O-phase Ti2NbAl by r2SCAN => total magnetic moment 0.00 μB per formula unit
Co4 Fe5 V1 in P4/mmm by revPBE (remark: doubtful; another spin order may be lower) => total magnetic moment 18.43 μB per formula unit